formula & symmetry & method & vibrational entropy at 50 K [J/(mol K)] & vibrational entropy at 100 K [J/(mol K)] & vibrational entropy at 200 K [J/(mol K)] & vibrational entropy at 298 K [J/(mol K)] & vibrational entropy at 600 K [J/(mol K)] & vibrational entropy at 1000 K [J/(mol K)] \\
\hline
CoCu2F6 & Cc, no. 9 & r²SCAN+U & 19.8 & 66.6 & 157.5 & 228.6 & 372.6 & 484.2 \\
GaVMn2 & Fm-3m, no. 225 & r²SCAN & 7.6 & 33.2 & 84.0 & 119.6 & 186.8 & 237.2 \\